At the r²SCAN level, the 99Ru Mössbauer spectrum of BaRuZn2Ge (P4/mmm) shows an isomer shift against Ru metal (Ru) of -0.24 mm/s, a quadrupole coupling (Ru) of 0.09 mm/s, a field gradient Vzz (Ru) of 1.16 ×10²¹ V/m² and a field gradient's asymmetry (Ru) of 0.00.
According to r²SCAN, the 99Ru Mössbauer effect in Ru1 Ta2 V1 (P4/mmm, tetragonal) has an isomer shift against Ru metal (Ru) of 0.13 mm/s, a quadrupole coupling (Ru) of 0.61 mm/s, a field gradient Vzz (Ru) of 7.93 ×10²¹ V/m² and a field gradient's asymmetry (Ru) of 0.00.